Calculated properties

Calculations on Ir₄SnBi₁₂ (No. 204) with r²SCAN+rVV10 yield a partial DOS of Ir 5d states at E_F per eV and Ir atom of 0.24, a partial DOS of Sn 5s states at E_F per eV and Sn atom of 0.045, a partial DOS of Sn 5p states at E_F per eV and Sn atom of 1.14, a partial DOS of Bi 6s states at E_F per eV and Bi atom of 0.036 and a partial DOS of Bi 6p states at E_F per eV and Bi atom of 0.21.

With r²SCAN+rVV10 shifted to the HSE06 gap, we obtain for Tl₂SbBr₅ (No. 5) a theoretical absorption onset relative to the band gap of 0.06 eV, a lowest photon energy with direct absorption coefficient α_dir ≥ 10 μm⁻¹ of 2.14 eV and an ideal solar conversion efficiency of a 0.5 micron thick PV cell without phonon-assisted absorption of 20.3 %.

Calculations on BaTa₂O₆ (No. 12) (at 300 kelvin) with r²SCAN yield a lattice thermal conductivity (κ_l) along [100] of 4.0 W/m·K, a lattice thermal conductivity along the b axis of 6.9 W/m·K and a LTC along the c-axis of 2.8 W/m·K.

With r²SCAN, we obtain for KCr₃MnH₁₂ (No. 1) a ΔE_f of -0.1 eV/atom.

With r²SCAN+rVV10, we obtain for YZnInTe₃ (No. 63) an EFG V_zz (Y) of 2.56 ×10²¹ V/m², a quadrupole asymmetry parameter for yttrium of 0.52, an EFG V_zz (Zn) of -1.86 ×10²¹ V/m², a quadrupole asymmetry parameter for zinc of 0.79, an absolute value of eQV_zz/h at the zinc nucleus of 5.48 MHz and a highest nuclear quadrupole resonance frequency of zinc of 1.50 MHz.

Calculations on C₁₄H₂₈CoN₂O₁₂ (No. 2) with r²SCAN+U+rVV10 shifted to the HSE06 gap yield a long-wavelength limit of the optical refractive index n_∞ of 1.68, an electronic part of the relative permittivity (ε_el) of 2.83, a real refractive index (589 nm) of 1.72, a birefringence in the long-wavelength limit of 0.327, a birefringence at 589 nm of 0.388 and a reciprocal dispersive power of 19.

With HSE06 with spin–orbit coupling, we obtain for conduction-band electrons in SrGa₂(P₂O₇)₂ (No. 2) a 900 K Seebeck coefficient when doped to 1e+18 carriers per cubic centimeter of -548 uV/K, a 900 K Seebeck coefficient when doped to 1e+19 carriers per cubic centimeter of -351 uV/K and a 900 K Seebeck coefficient when doped to 1e+20 carriers per cubic centimeter of -167 uV/K.

With r²SCAN, we obtain for Ta₄AlB₁₀ (No. 191) a DOS at E_F of 0.22 per eV per atom.

With r²SCAN+rVV10, we obtain for CsP₇ (No. 57) an a-axis electron effective mass of 1.5 m_0, an electron m* (∥ c) of 2.4 m_0 and an effective mass of electrons along the crystallographic b axis of 2.8 m_0.

Calculations on Y₂Ni₂Zn (No. 15) with r²SCAN yield a stiffness coefficient c46 of 3.2 GPa.

With r²SCAN+rVV10, we obtain for La6PtTe5 (C2/m) a mean atoms-in-molecules (AIM) charge on La of 1.54 e, a mean atoms-in-molecules (AIM) charge on Pt of -2.32 e and a mean atoms-in-molecules (AIM) charge on Te of -1.39 e.

With r²SCAN, we obtain for V₂CrMn (No. 123) an electronic DOS in a window of about ±0.2 eV centered on the Fermi energy of 0.558 states/eV per atom, a Fermi velocity averaged over the Fermi surface of 4.602 10⁵ m/s, a Hill shear modulus of 106.9 GPa, a Young's modulus E in the Hill approximation of 280.5 GPa, an elastic stiffness coefficient c11 of 385.4 GPa and an elastic stiffness coefficient c12 of 230.1 GPa.

With r²SCAN, we obtain for MgSc₂S₄ thiospinel (at 300 kelvin) a phononic part of the thermal conductivity of 10 W/m·K, a κ_L (isotopically pure) of 10 W/m·K, a lattice thermal conductivity κ_L for 100 nm grains of 5.2 W/m·K, a lattice thermal diffusivity of 6.1 mm²/s, a C_V per unit volume of 1.71 MJ/(m³ K) and a specific-heat-weighted anharmonic phonon linewidth in percent of frequency of 1.1.

Calculations on Zn₅SSe₃Te (No. 160) with PBEsol yield an electronic DOS in a window of about ±0.2 eV centered on the Fermi energy of 0.191 states/eV per atom.

Experiment gives ZnS (F-43m) a band gap of 3.68 eV (zincblende, 300 K). Calculations on cubic ZnS with MS2 yield a theoretical band gap of 2.5 eV.

Calculations on TcC₃O₃Cl (No. 217) with r²SCAN with spin–orbit coupling yield a spin splitting of the valence band of 0.00 meV, a conduction-band split-off energy of 0.024 eV and a magnitude of the conduction-band spin splitting of 0.00 meV.